Computed values

Formula, Space group, Method, Result
TiGeO4, F-43m, MACE-MPA-0 (machine-learned potential), cell volume V (24 atoms) 554.7 Å³
GdAgHg7Cd3Te4Se8, P1, HSEsol, cell volume V 728.9 Å³; number of atoms in the cell 24
Ca2MgNAs, P4/mmm, MS1, cell volume V 98.05 Å³; number of atoms in the cell 5
Sc4FeAu9Si7, P-6, PBE, cell volume V 378.8 Å³; number of formula units Z 1; volume per atom 18.04 Å³
Ca2CN2H2, P-3m1, PBEsol, cell volume V 95.72 Å³; number of atoms in the cell 7
YTa4C4, I4/m, r2SCAN, cell volume V (Z = 2) 236.9 Å³
CdSbO2Cl, Pbcm, r2SCAN, cell volume V 350.4 Å³; number of atoms in the cell 20
Ag6MgMo10O33, P1, r²SCAN+U, cell volume V (Z = 1) 683.5 Å³